DFT results

MS-B86bl gives Be2Ti (P6/mmm) a conventional cell volume (Z = 1) of 34.62 Å³.